Calculated properties

In2Ga2Sn (P4/mbm) by r2SCAN meta-GGA → density of electronic states at εF 0.40 per eV per atom
CuBaSi2P3 (P21/m), electrons by HSE06 + SOC → thermopower at 900 K for a doping level of 1e+18 cm⁻³ -542 μV K⁻¹, thermopower at 900 K for a doping level of 1e+19 cm⁻³ -348 μV K⁻¹, thermopower at 900 K for a doping level of 1e+20 cm⁻³ -162 μV K⁻¹